Calculated properties

Y(CO3)2 in I-42d, tetragonal; DFT-r2SCAN (remark: has imaginary modes; may be too low, without LO-TO splitting); highest phonon frequency: 1428 cm-1